Calculated properties

Calculations on a neutral Rb vacancy (V_Rb) in triclinic CrI3Rb (space group P-1) (30-atom cell, from the pure elements) with PET-OMat-S (machine-learned potential) yield an E_f of 2.11 eV.
Calculations on a neutral Br vacancy (Vac_Br) (next to 1 Mn and 2 V) in monoclinic Br6MnV2 (space group C2/m) (27-atom cell, from the pure elements) with DFT (LDA) (remark: not the ground state; doubtful: it includes the strain energy of another functional's geometry) yield an E_f of 4.36 eV.
With r²SCAN+rVV10, we obtain for a neutral Se vacancy (V_Se) in tetragonal zinc indium selenide (space group I-4) (Se-rich) an E_f of 2.25 eV.
With vdW-DF-cx, we obtain for a neutral Ca vacancy (V_Ca) in tetragonal CaGeRhSi2 (space group I4mm) (25-atom cell, from the pure elements) (remark: doubtful: it includes the strain energy of another functional's geometry) an E_f of 3.76 eV.
With DFT-r2SCAN, we obtain for a neutral Se vacancy (V_Se) in cubic MgSe8Zn7 (space group F-43m) (site 16e at 0.13 0.13 0.13, Se-rich) an E_f of 3.81 eV.
Calculations on a neutral Hg-on-S antisite defect (Hg_S) (site 1 of 4) in rhombohedral Cd6HgS4Se3 (space group R3m) (42-atom cell, from the pure elements) with DFT (LDA) (remark: doubtful: it includes the strain energy of another functional's geometry) yield an E_f of 2.98 eV.
Calculations on a neutral Y vacancy (V_Y) in orthorhombic Ni2SiY (space group Pnma) (Y-rich) with DFT-r2SCAN yield an E_f of 3.43 eV.
Calculations on the neutral C interstitial (C_i) in tetragonal Mg2NSnY (space group P4/mmm) (30-atom cell, from the pure elements) with DFT (LDA) (remark: doubtful: it includes the strain energy of another functional's geometry) yield an E_f of 2.69 eV.
With BLYP, we obtain for the neutral O interstitial (O_i) in rhombohedral Al2BInP4 (space group R3m) (32-atom cell, from the pure elements) (remark: doubtful: it includes the strain energy of another functional's geometry) an E_f of -3.42 eV.
With r²SCAN+D3(BJ), we obtain for a neutral S vacancy (V_S) (next to 1 Ta and 2 Zr) in monoclinic S4TaZr (space group P2/m) (24-atom cell, from the pure elements) an E_f of 3.69 eV.
Calculations on a neutral Ag vacancy (V_Ag) in β-silver gallium oxide (Ag-rich) with DFT-r2SCAN yield an E_f of 1.28 eV.
Calculations on a neutral Te-on-Hf antisite defect (Te_Hf) in monoclinic HfSe3TeTi (space group P21/m) (24-atom cell, from the pure elements) with PET-OMat-S (machine-learned potential) (remark: doubtful: it includes the strain energy of another functional's geometry) yield an E_f of 4.21 eV.
With r²SCAN+rVV10, we obtain for a neutral H vacancy (V_H) in monoclinic C2H6ClCuN7 (space group P21/c) (site 4e at 0.4 0.7 0.93, H-rich) an E_f of 1.58 eV.
Calculations on a neutral Pb vacancy (V_Pb) in tetragonal Pb4SSe3 (space group P4/mmm) (Pb-rich) with r²SCAN+rVV10 yield an E_f of 1.82 eV.
With DFT-HSE06, we obtain for a neutral Se vacancy (next to 3 Cd and 1 Mg) in MgCd4S3Se2 (space group P1) (30-atom cell, from the pure elements) (remark: doubtful: it includes the strain energy of another functional's geometry) an E_f of 3.19 eV.
With DFT-HSE06, we obtain for a neutral La vacancy (site 1 of 3) in La5YIn6 (space group C2/m) (24-atom cell, from the pure elements) (remark: doubtful: it includes the strain energy of another functional's geometry) an E_f of 2.01 eV.